{"formula": "Nb-Cu compound Nb₃Cu", "sg": "Pm3̄n", "xc": "DFT-PBEsol", "unit-cell volume [Å³]": 129.6, "number of atoms in the cell": 8}
{"formula": "PdAl2", "sg": "Fm-3m", "xc": "SCAN+rVV10", "unit-cell volume (12 atoms) [Å³]": 200.3}
{"formula": "Ti-Nb-Mo-Co compound Ti₆NbMoCo₄", "sg": "I4/mmm", "xc": "AM05", "unit-cell volume (Z = 2) [Å³]": 330.8, "volume per atom [Å³]": 13.79}
{"formula": "CaSrBr₂Cl₂", "sg": "R3m", "xc": "rev-vdW-DF2", "unit-cell volume (hexagonal axes) [Å³]": 530.4, "number of formula units Z": 3}
{"formula": "Fe-Co-Mn compound FeCo₂Mn", "sg": "C2/m", "xc": "PET-OMat-S (machine-learned potential)", "unit-cell volume (8 atoms) [Å³]": 92.14}
{"formula": "tin carbide Sn₂C", "sg": "I4₁/amd", "xc": "DFT-PBEsol", "unit-cell volume [Å³]": 212.7, "number of formula units Z": 4}
{"formula": "indium gallium aluminum phosphide In₂GaAlP₄", "sg": "Cm", "xc": "PET-OMat-S (machine-learned potential)", "unit-cell volume [Å³]": 377.1, "number of formula units Z": 2}
{"formula": "Fe2Cr2O9", "sg": "P-1", "xc": "r2SCAN+U+rVV10", "unit-cell volume (Z = 1) [Å³]": 163.2}
{"formula": "tantalum niobium carbide Ta₂Nb₂C₃", "sg": "C2/m", "xc": "DFT-r2SCAN", "unit-cell volume (Z = 2) [Å³]": 174.8, "volume per atom [Å³]": 12.49}
{"formula": "zinc phosphide ZnP₂", "sg": "P3̄m1", "xc": "r2SCAN+rVV10", "unit-cell volume [Å³]": 46.86, "number of formula units Z": 1}
{"formula": "Ge₇C", "sg": "Amm2", "xc": "PW91", "unit-cell volume [Å³]": 332.4, "number of atoms in the cell": 16, "volume per atom [Å³]": 20.77}
{"formula": "ordered NbTe₁.₅Se₀.₅", "sg": "P3m1", "xc": "PBE+D3(BJ)", "unit-cell volume (6 atoms) [Å³]": 142.3}
{"formula": "W₃VGe₂Si₆", "sg": "C2/m", "xc": "DFT-PBEsol", "unit-cell volume (24 atoms) [Å³]": 325.5}
{"formula": "HfTa2C3", "sg": "P63mc", "xc": "DFT-r2SCAN", "unit-cell volume (12 atoms) [Å³]": 138.0, "volume per atom [Å³]": 11.50}
{"formula": "ZrNbMo2N4", "sg": "P-3m1", "xc": "MACE-MPA-0 (machine-learned potential)", "unit-cell volume [Å³]": 174.6, "number of atoms in the cell": 16}
{"formula": "NiAs-type ZrTe", "xc": "DFT-PBEsol", "unit-cell volume [Å³]": 92.61, "number of formula units Z": 2}
{"formula": "Au₂BaGeSe₄", "sg": "I222", "xc": "DFT-r2SCAN", "unit-cell volume (16 atoms) [Å³]": 455.2}
{"formula": "V₂Zr₂GeSi", "sg": "P4mm", "xc": "DFT-r2SCAN", "unit-cell volume [Å³]": 99.90, "number of formula units Z": 1}
{"formula": "PbTl₂I₃Cl", "sg": "Cm", "xc": "DFT-PBEsol", "unit-cell volume [Å³]": 584.7, "number of formula units Z": 2, "volume per atom [Å³]": 41.77}
{"formula": "lithium ytterbium tin oxide Li₂YbSnO₄", "sg": "Imm2", "xc": "DFT-r2SCAN", "unit-cell volume (Z = 2) [Å³]": 184.0}
{"formula": "Sr2SnTe3Se", "sg": "Ama2", "xc": "DFT-r2SCAN", "unit-cell volume (Z = 4) [Å³]": 1014}
{"formula": "Te", "sg": "Pm3̄m", "xc": "CHGNet 0.3.0 (machine-learned potential)", "unit-cell volume [Å³]": 32.56, "number of atoms in the cell": 1}
{"formula": "Sc₂₈KAs₂₄Te₈", "sg": "P3̄m1", "xc": "r2SCAN+rVV10", "unit-cell volume [Å³]": 1444, "number of atoms in the cell": 61}
{"formula": "IrBi₈Si₇O₂₈", "sg": "P1", "xc": "DFT-r2SCAN", "unit-cell volume [Å³]": 607.2, "number of atoms in the cell": 44, "volume per atom [Å³]": 13.80}